DFT results

AgScSe2(10-10)/cubic PbTiO3(100) stack | r²SCAN+rVV10 with HSE06 band edges | valence band discontinuity ΔEv (positive if higher in the film) 2.26 eV | conduction band discontinuity ΔEc (positive if higher in the film) 0.90 eV
K3CdCl5 (space group I4/mcm) | r²SCAN+rVV10 | electron DOS mass mde 0.56 m_e | effective density of states for electrons at T = 300 K 1e+19 cm^-3 | energy of the next conduction band above the lowest one 1.13 eV | hole mass 7.2 m_e | valence band DOS mass 5.2 m_e | valence band effective density of states Nv at 300 K 3e+20 cm^-3
HfFe4B2 (space group P42/mnm) | r2SCAN | ε1 at 633 nm -3.3 | optical dielectric constant (imaginary part, 633 nm) 21
Mg3Te4O11 (space group P-1) | r2SCAN | electron effective mass me* at 9° to [10−1] 0.84 m_e | me* at 12° from b 0.90 m_e | electron effective mass me* at 4° to [1−11] 2.3 m_e
CrAu4 (space group I4/m) | r²SCAN+rVV10 | magnetic moment 0.00 μB per atom
Ag7Au2In2Sn (space group Imm2) | r2SCAN | optical reflectivity R at 450 nm 62 % | optical reflectivity R at 550 nm 63 % | optical reflectivity R at 633 nm 71 % | optical reflectivity R at 650 nm 73 %
MnWO4(SeO3) (space group P21/c) | r²SCAN+U+rVV10 | ΔHf -1.61 eV per atom
NaMn3O6 (space group C2/m), P-on-O substitution (site 1 of 2), 1 in 18 | r²SCAN+rVV10 | total magnetization of the cell 25 μB | highest spin magnetic moment among all atomic sites 2.772 μB
Hf3TiO8 (space group P-1), at 300 K | r2SCAN | frequency at 50% cumulative lattice thermal conductivity 66 cm^-1 | frequency at 90% cumulative lattice thermal conductivity 293 cm^-1
pyrite-type zinc disulfide | r2SCAN | electron DOS mass mde 2.3 m_e | effective density of states for electrons at T = 300 K 8.6e+19 cm^-3 | energy of the next conduction band above the lowest one 0.38 eV | hole mass 0.52 m_e | valence band DOS mass 1.6 m_e | valence band effective density of states Nv at 300 K 5.2e+19 cm^-3
Ti3Au5 (space group P4/mmm) | r2SCAN | ΔHf -0.46 eV per atom
barium magnesium tetrafluoride (BaMgF4) (space group Cmc21), Fe-on-Mg substitution | r²SCAN with HSE06 band edges | acceptor level (-1/0) above Ev 8.12 eV | acceptor level (-1/0) below Ec 1.19 eV | transition level (-3/-1) above Ev 8.39 eV
Cs2V2O6·H2O (space group Pbcm) | r2SCAN | u_rms(O) along a at 298 K 0.181 Å | √⟨u_b²⟩ of O at 298 K 0.197 Å | √⟨u_c²⟩ of O at 298 K 0.167 Å | u_rms(H) along a at 298 K 0.222 Å | √⟨u_b²⟩ of H at 298 K 0.229 Å | √⟨u_c²⟩ of H at 298 K 0.193 Å
MoNi7 (space group P-6m2) | r2SCAN | elastic constant C11 376 GPa | elastic constant C12 185 GPa | elastic constant C13 147 GPa | elastic constant C33 409 GPa | elastic constant C44 66.1 GPa
Zn2InPN4 (space group Pmn21), electron carriers | HSE06 + spin-orbit coupling | maximum PF/τ at 300 K 2.2 ×10¹⁰ W/(m K² s) | maximum PF/τ at 600 K 6.0 ×10¹⁰ W/(m K² s) | maximum PF/τ at 900 K 11 ×10¹⁰ W/(m K² s)
Ga2Si2O7 (space group C2/c) | HSE06 | theoretical lowest direct bandgap 5.94 eV | bandgap calculated with spin–orbit coupling (SOC) 5.94 eV | D_calc 4.18 g/cm3 | decomposition energy (negative if stable) 36 meV per atom